a learned potential, harmonic, on a structure that the potential relaxed and DFT didn't run on KSrCoF6 (potassium strontium cobalt fluoride) in P-1 finished: first phononic band gap edge ratio from a machine-learned interatomic potential (upper/lower, 1 when there is no gap) = 1.04, vibrational zero-point energy calculated with a machine learning force field = 49.5 meV per atom, vibrational entropy at 298 K by a learned potential = 234.0 J/(mol K)
a learned potential, harmonic, at constant volume, on a structure that the potential relaxed and DFT didn't run on IrGdSiH2 in P63/mmc, element: H finished: harmonic phonon heat capacity at 298 K calculated with a machine-learned potential = 79.0 J/(mol K)
PET-MAD, harmonic (on a structure that the potential relaxed and DFT didn't) run on Ca-Sc-Al compound CaSc5Al4 in P4/mmm, element: Ca finished: first phononic band gap edge ratio from a machine-learned interatomic potential (upper/lower, 1 when there is no gap) = 1.1, vibrational zero-point energy calculated with a machine learning force field = 36.3 meV per atom, vibrational entropy at 298 K by a learned potential = 298 J/(mol K), harmonic phonon heat capacity at 298 K calculated with a machine-learned potential = 230 J/(mol K), average vibrational frequency of Ca from a machine-learning potential = 142 cm^-1, single-axis rms vibrational amplitude of calcium at 298 K with a machine learning interatomic potential = 0.115 angstrom
PET-OMAD-S (machine-learned potential) run on LiGaSi in F-43m finished: minimum optical phonon frequency ω_min at the Γ point (imaginary modes negative) = 272.7 cm^-1, coefficient of linear expansion at 300 K averaged over the three principal axes = 15.04 ×10⁻⁶ K⁻¹, mode-averaged Grüneisen parameter at T = 300 K = 1.286, heat capacity Cp at 300 K = 66.66 J/(mol K), standard entropy at 298.15 K = 75.99 J/(mol K)